Within BEEF-vdW, on RPBE's structures, the (010) facet of RhZr [Cmcm, No. 63] is found to have an adsorption energy of O by BEEF-vdW of -2.12 eV.